Simulation summary

At the HSE06 + spin-orbit coupling level, holes in double perovskite Ba₂ZnUO₆ shows a Seebeck coefficient at 600 K and a carrier concentration of 1e+18 cm⁻³ of 758 μV K⁻¹, a Seebeck coefficient at 600 K and a carrier concentration of 1e+19 cm⁻³ of 560 μV K⁻¹, a Seebeck coefficient at 600 K and a carrier concentration of 1e+20 cm⁻³ of 362 μV K⁻¹ and a Seebeck coefficient at 600 K and a carrier concentration of 1e+21 cm⁻³ of 174 μV K⁻¹. According to HSE06 + spin-orbit coupling, electrons in AgInSnS₄ (Imma, orthorhombic) has a Seebeck coefficient at 600 K and a carrier concentration of 1e+18 cm⁻³ of -374 μV K⁻¹, a Seebeck coefficient at 600 K and a carrier concentration of 1e+19 cm⁻³ of -189 μV K⁻¹ and a Seebeck coefficient at 600 K and a carrier concentration of 1e+20 cm⁻³ of -82 μV K⁻¹. According to HSE06 + spin-orbit coupling, holes in C₆H₁₆N₂O₁₀Te₂V₂ (P1̄, triclinic) has a Seebeck coefficient at 600 K and a carrier concentration of 1e+18 cm⁻³ of 684 μV K⁻¹, a Seebeck coefficient at 600 K and a carrier concentration of 1e+19 cm⁻³ of 486 μV K⁻¹, a Seebeck coefficient at 600 K and a carrier concentration of 1e+20 cm⁻³ of 288 μV K⁻¹ and a Seebeck coefficient at 600 K and a carrier concentration of 1e+21 cm⁻³ of 94 μV K⁻¹. According to r²SCAN + spin-orbit coupling, holes in CsAgCl₂ (Cmcm, orthorhombic) has a Seebeck coefficient at 600 K and a carrier concentration of 1e+18 cm⁻³ of 739 μV K⁻¹, a Seebeck coefficient at 600 K and a carrier concentration of 1e+19 cm⁻³ of 540 μV K⁻¹, a Seebeck coefficient at 600 K and a carrier concentration of 1e+20 cm⁻³ of 342 μV K⁻¹ and a Seebeck coefficient at 600 K and a carrier concentration of 1e+21 cm⁻³ of 146 μV K⁻¹. According to r²SCAN + spin-orbit coupling, holes in Cs₂Li₂TiO₄ (P1̄, triclinic) (remark: The holes are so heavy that they may hop rather than move in bands, which the calculation assumes) has a Seebeck coefficient at 600 K and a carrier concentration of 1e+18 cm⁻³ of 779 μV K⁻¹, a Seebeck coefficient at 600 K and a carrier concentration of 1e+19 cm⁻³ of 581 μV K⁻¹, a Seebeck coefficient at 600 K and a carrier concentration of 1e+20 cm⁻³ of 383 μV K⁻¹ and a Seebeck coefficient at 600 K and a carrier concentration of 1e+21 cm⁻³ of 185 μV K⁻¹. According to r²SCAN + spin-orbit coupling, electrons in Bi₄V₂O₁₁ (P1̄, triclinic) has a Seebeck coefficient at 600 K and a carrier concentration of 1e+18 cm⁻³ of -677 μV K⁻¹, a Seebeck coefficient at 600 K and a carrier concentration of 1e+19 cm⁻³ of -479 μV K⁻¹, a Seebeck coefficient at 600 K and a carrier concentration of 1e+20 cm⁻³ of -285 μV K⁻¹ and a Seebeck coefficient at 600 K and a carrier concentration of 1e+21 cm⁻³ of -104 μV K⁻¹. According to HSE06 + spin-orbit coupling, electrons in As₂TeSe₂ (R3̄m, rhombohedral) has a Seebeck coefficient at 600 K and a carrier concentration of 1e+18 cm⁻³ of -430 μV K⁻¹, a Seebeck coefficient at 600 K and a carrier concentration of 1e+19 cm⁻³ of -282 μV K⁻¹, a Seebeck coefficient at 600 K and a carrier concentration of 1e+20 cm⁻³ of -147 μV K⁻¹ and a Seebeck coefficient at 600 K and a carrier concentration of 1e+21 cm⁻³ of -67 μV K⁻¹. At the r²SCAN + spin-orbit coupling level, holes in double perovskite La₂MgSnO₆ shows a Seebeck coefficient at 600 K and a carrier concentration of 1e+18 cm⁻³ of 739 μV K⁻¹, a Seebeck coefficient at 600 K and a carrier concentration of 1e+19 cm⁻³ of 541 μV K⁻¹, a Seebeck coefficient at 600 K and a carrier concentration of 1e+20 cm⁻³ of 348 μV K⁻¹ and a Seebeck coefficient at 600 K and a carrier concentration of 1e+21 cm⁻³ of 184 μV K⁻¹. According to r²SCAN + spin-orbit coupling, electrons in barium carbide (BaC₂) (C2/c, monoclinic) has a Seebeck coefficient at 600 K and a carrier concentration of 1e+18 cm⁻³ of -525 μV K⁻¹, a Seebeck coefficient at 600 K and a carrier concentration of 1e+19 cm⁻³ of -329 μV K⁻¹ and a Seebeck coefficient at 600 K and a carrier concentration of 1e+20 cm⁻³ of -148 μV K⁻¹. At the hybrid DFT (HSE06) level, electrons in HoCuPb (P6₃mc, hexagonal) shows a Seebeck coefficient at 600 K and a carrier concentration of 1e+18 cm⁻³ of -19 μV K⁻¹, a Seebeck coefficient at 600 K and a carrier concentration of 1e+19 cm⁻³ of -19 μV K⁻¹, a Seebeck coefficient at 600 K and a carrier concentration of 1e+20 cm⁻³ of -20 μV K⁻¹ and a Seebeck coefficient at 600 K and a carrier concentration of 1e+21 cm⁻³ of -21 μV K⁻¹. According to r²SCAN + spin-orbit coupling, holes in silicon ditelluride (SiTe₂) (I4̄2d, tetragonal) (remark: The undoped crystal's own electrons and holes change the coefficient by 10 μV/K or more up to 10¹⁸ per cm³ at 900 K, and the second set's often at heavier doping and lower temperature too. Those values hang on the gap, and on giving electrons and holes the same relaxation time. r2SCAN usually makes a gap too narrow. HSE06 gives these bands a gap of 1.35 eV) has a Seebeck coefficient at 600 K and a carrier concentration of 1e+18 cm⁻³ of 533 μV K⁻¹, a Seebeck coefficient at 600 K and a carrier concentration of 1e+19 cm⁻³ of 339 μV K⁻¹, a Seebeck coefficient at 600 K and a carrier concentration of 1e+20 cm⁻³ of 178 μV K⁻¹ and a Seebeck coefficient at 600 K and a carrier concentration of 1e+21 cm⁻³ of 102 μV K⁻¹. At the HSE06 + spin-orbit coupling level, holes in Cu3VTe3Se (R3m) shows a Seebeck coefficient at 600 K and a carrier concentration of 1e+18 cm⁻³ of 486 μV K⁻¹, a Seebeck coefficient at 600 K and a carrier concentration of 1e+19 cm⁻³ of 292 μV K⁻¹, a Seebeck coefficient at 600 K and a carrier concentration of 1e+20 cm⁻³ of 137 μV K⁻¹ and a Seebeck coefficient at 600 K and a carrier concentration of 1e+21 cm⁻³ of 77 μV K⁻¹. At the HSE06 + spin-orbit coupling level, electrons in Sc₂Rh₅SiB₂ (P4/mbm, tetragonal) shows a Seebeck coefficient at 600 K and a carrier concentration of 1e+18 cm⁻³ of -18 μV K⁻¹, a Seebeck coefficient at 600 K and a carrier concentration of 1e+19 cm⁻³ of -18 μV K⁻¹, a Seebeck coefficient at 600 K and a carrier concentration of 1e+20 cm⁻³ of -17 μV K⁻¹ and a Seebeck coefficient at 600 K and a carrier concentration of 1e+21 cm⁻³ of -11 μV K⁻¹. At the r²SCAN + spin-orbit coupling level, electrons in MgZn₂N₂ (P3̄m1, trigonal) (remark: The undoped crystal's own electrons and holes change the coefficient by 10 μV/K or more up to 10¹⁸ per cm³ at 900 K, and the second set's often at heavier doping and lower temperature too. Those values hang on the gap, and on giving electrons and holes the same relaxation time. r2SCAN usually makes a gap too narrow. HSE06 gives these bands a gap of 1.45 eV) shows a Seebeck coefficient at 600 K and a carrier concentration of 1e+18 cm⁻³ of -310 μV K⁻¹, a Seebeck coefficient at 600 K and a carrier concentration of 1e+19 cm⁻³ of -139 μV K⁻¹ and a Seebeck coefficient at 600 K and a carrier concentration of 1e+20 cm⁻³ of -48 μV K⁻¹. At the r²SCAN + spin-orbit coupling level, holes in Cu₂InAlSe₃S (P1, triclinic) (remark: The undoped crystal's own electrons and holes change the coefficient by 10 μV/K or more up to 10¹⁹ per cm³ at 900 K, and the second set's often at heavier doping and lower temperature too. Those values hang on the gap, and on giving electrons and holes the same relaxation time. r2SCAN usually makes a gap too narrow. HSE06 gives these bands a gap of 1.55 eV) shows a Seebeck coefficient at 600 K and a carrier concentration of 1e+18 cm⁻³ of 707 μV K⁻¹, a Seebeck coefficient at 600 K and a carrier concentration of 1e+19 cm⁻³ of 512 μV K⁻¹, a Seebeck coefficient at 600 K and a carrier concentration of 1e+20 cm⁻³ of 319 μV K⁻¹ and a Seebeck coefficient at 600 K and a carrier concentration of 1e+21 cm⁻³ of 152 μV K⁻¹. According to r²SCAN + spin-orbit coupling, holes in CdGa4P4S (R3m) has a Seebeck coefficient at 600 K and a carrier concentration of 1e+18 cm⁻³ of 586 μV K⁻¹, a Seebeck coefficient at 600 K and a carrier concentration of 1e+19 cm⁻³ of 390 μV K⁻¹, a Seebeck coefficient at 600 K and a carrier concentration of 1e+20 cm⁻³ of 203 μV K⁻¹ and a Seebeck coefficient at 600 K and a carrier concentration of 1e+21 cm⁻³ of 80 μV K⁻¹.